First-principles data

Crystal & Symmetry & System & Functional & Remark & ΔE$_f$ [eV] \\
\hline
scandium sesquiselenide & P-31c & neutral oxygen interstitial defect, 40-site supercell, μ_Se at the Se-rich limit & DFT (LDA) & doubtful: it includes the strain energy of another functional's geometry & -2.24 \\
BaIr$_2$PdGa$_4$ & R-3m & neutral vacancy on the gallium sublattice (10-fold site), 32-atom cell, μ$_i$ = μ$_i$(pure element) & hybrid DFT (HSE06) & doubtful: it includes the strain energy of another functional's geometry & 1.52 \\
CuAu$_3$Be$_4$ & R3 & neutral vacancy on the copper sublattice, Cu-rich & DFT (r2SCAN) & - & 0.94 \\
Ga$_6$PAs$_4$Sb & Pmm2 & neutral antimony on the gallium site (site 3 of 6), 24-atom cell, μ$_i$ = μ$_i$(pure element) & PET-OMAD-S (machine-learned potential) & - & 1.91 \\
beta-V$_4$As$_3$ & - & neutral vacancy on the vanadium sublattice, under V-rich conditions, 4i site with fractional coordinates 0.35, 0, 0.56 & DFT (r2SCAN) & - & 1.34 \\
K2Sr14Ge3Te9 & P2 & neutral Te vacancy, Te-rich & r²SCAN+rVV10 & - & 4.48 \\
AuIn & P2$_1$/m & neutral gold on the indium site, 24-site supercell, μ_Au at the Au-rich limit & DFT-PBEsol & doubtful: it relaxed to a cell whose proportions differ from the given one's by over 8% & 0.37 \\
La3RhAl3Ge2 & P31m & neutral N interstitial, 27-atom cell, from the pure elements & BEEF-vdW & doubtful: it includes the strain energy of another functional's geometry & -0.52 \\
Sr$_2$Pt$_2$In & C2/c & neutral vacancy on the indium sublattice, In-rich & DFT (r2SCAN) & - & 2.26 \\
monoclinic double perovskite strontium yttrium niobate & - & neutral vacancy on the yttrium sublattice, Y-rich & DFT (r2SCAN) & - & 12.64 \\
LaMnAl3 & Pm-3m & neutral N interstitial, 40-atom cell, from the pure elements & DFT (r2SCAN) & - & -0.80 \\
BaLa$_4$ & I4/mmm & neutral barium on the lanthanum site (next to 12 La), 25-site supercell, μ_La at the La-rich limit & DFT-PBEsol & - & 0.27 \\
α-tungsten monocarbide & - & neutral vacancy on the carbon sublattice, C-rich & DFT (r2SCAN) & - & 2.61 \\
Ti$_4$GeN$_2$ & Cmcm & neutral vacancy on the titanium sublattice, Wyckoff position 4c at (0, 0.42, 0.25), Ti-rich limit & DFT (r2SCAN) & - & 2.50 \\
Ca2PdZn7 & P-4m2 & neutral B interstitial, 30-atom cell, from the pure elements & hybrid DFT (HSE06) & doubtful: it includes the strain energy of another functional's geometry & 1.66 \\
Li2MgSiO4 & Pc & neutral Si vacancy, Si-rich & DFT (r2SCAN) & - & 14.00 \\
Al4GaInP6 & P3m1, No. 156 & In_P⁰ defect (site 5 of 6), 36-atom simulation cell, with respect to the elemental phases & MACE-MPA-0 (machine-learned potential) & - & 3.04 \\
Cd$_4$Hg$_2$S$_5$Te & C222 & neutral fluorine interstitial defect, 24-atom cell, μ$_i$ = μ$_i$(pure element) & LAK & doubtful: it includes the strain energy of another functional's geometry & -1.78 \\
WMoGe2Si2 & P4/mmm & neutral Mo vacancy, 24-atom cell, from the pure elements & mBEEF & doubtful: it includes the strain energy of another functional's geometry & 3.06 \\
VMo2TaS8 & Imm2 & neutral S vacancy (site 3 of 4), 24-atom cell, from the pure elements & DFT (LDA) & doubtful: it includes the strain energy of another functional's geometry & 3.83 \\
BeCdHg6Se8 & P-42m & neutral Hg vacancy (site 3 of 3), 32-atom cell, from the pure elements & DFT-PBEsol & - & 1.86 \\
Nb$_5$B$_2$As & Fmmm & neutral vacancy on the niobium sublattice (3-fold site), 32-atom cell, μ$_i$ = μ$_i$(pure element) & DFT-PBEsol & - & 4.10 \\
Ga$_2$Al$_4$O$_9$ & P-3c1 & neutral vacancy on the oxygen sublattice, 12g position, fractional coordinates 0.03, 0.37, 0.92, O-rich chemical potential & DFT (r2SCAN) & - & 6.15 \\
RuIr$_5$ & Cmmm & neutral vacancy on the iridium sublattice (site 1 of 3), 36-site supercell, μ_Ru at the Ru-rich limit & r²SCAN+SOC & doubtful: it includes the strain energy of another functional's geometry & 2.44 \\